Simulation summary

[r2SCAN] Ta3N (space group C2/m, monoclinic): unit cell volume (8 atoms) = 118.2 Å³
[PBEsol] Sr6Rh2Ag (space group P-31m): unit cell volume = 334.0 Å³, number of atoms in the cell = 9
[r2SCAN+D4] ZnSiN2 (space group R3m, rhombohedral): unit-cell volume (hexagonal axes, 12 atoms) = 124.6 Å³
[r2SCAN+D3(BJ)] La2GeMoO8 (space group I-4, tetragonal): cell volume (24 atoms) = 324.7 Å³
[PBE+D3(BJ)] TiHfS4 (space group P2/m, monoclinic): unit-cell volume = 118.8 Å³, number of formula units Z = 1, volume per atom = 19.81 Å³
[PET-MAD-S 1.6 (machine-learned potential)] SnSiGe2 (space group Pm, monoclinic): volume of the conventional unit cell (4 atoms) = 99.45 Å³
[AM05] BaY2O4 (space group Fd-3m): cell volume V = 970.2 Å³, number of atoms in the cell = 56
[PBEsol] BaS (space group P63mc, hexagonal): cell volume V (Z = 4) = 298.1 Å³, volume per atom = 37.26 Å³
[PBEsol] CoTh2N3 (space group Immm, orthorhombic): volume of the conventional unit cell (12 atoms) = 164.1 Å³
[WC] PbBi2La (space group P4/mmm, tetragonal): cell volume V = 120.0 Å³, number of formula units Z = 1
[PBEsol] Hg4BeS2Se3 (space group Imm2, orthorhombic) (remark: doubtful: it relaxed to a cell whose proportions differ from the given one's by over 8%): unit-cell volume = 497.5 Å³, number of formula units Z = 2
[PET-MAD-S 1.6 (machine-learned potential)] 3C-GaP: volume of the unit cell = 161.7 Å³, number of atoms in the cell = 8
[LDA] GaSbS2 (space group P2/c, monoclinic): volume of the conventional unit cell (8 atoms) = 168.5 Å³, volume per atom = 21.07 Å³
[SevenNet-l3i5 (machine-learned potential)] PbGe2SiO8 (space group P3, trigonal): unit cell volume = 235.2 Å³, number of atoms in the cell = 12
[r2SCAN] RuW2Si3 (space group P21, monoclinic): cell volume (72 atoms) = 1003 Å³
[HSE06] WC-type ZrTe: unit cell volume (Z = 1) = 47.44 Å³
[revPBE] ScCl3 (space group R-3, rhombohedral) (remark: it relaxed far from the starting structure): volume of the unit cell (hexagonal axes, 24 atoms) = 901.4 Å³
[HSE06+D3] TiSe3 (space group P21/m): cell volume V = 173.0 Å³, number of formula units Z = 2
[PBEsol] C5SnN8 (space group I-4, tetragonal): volume of the conventional unit cell (Z = 2) = 244.5 Å³
[OFR2] L12 Pt3Mn: volume of the unit cell = 58.69 Å³, number of formula units Z = 1
[HSE06] Y6RuSe5 (space group C2/m): unit-cell volume = 591.8 Å³, number of formula units Z = 2
[r2SCAN] La2MgVO6 (space group R-3): unit cell volume (hexagonal axes) = 356.1 Å³, number of atoms in the cell = 30, volume per atom = 11.87 Å³
[PBEsol] GeSb2Te4 (space group I-4m2, tetragonal): volume of the conventional unit cell (14 atoms) = 426.8 Å³
[r2SCAN] Os2UB2 (space group I4/mmm, tetragonal): conventional cell volume = 140.0 Å³, number of atoms in the cell = 10